{"compound": "Ru3Ge2", "space_group": "P4132", "method": "DFT (r2SCAN)", "unit cell volume (Z = 4) [Å³]": 284.8, "volume per atom [Å³]": 14.24}
{"compound": "orthorhombic SnSi2O6", "space_group": "C222, no. 21", "method": "DFT-PBE", "unit cell volume [Å³]": 299.9, "number of formula units Z": 2}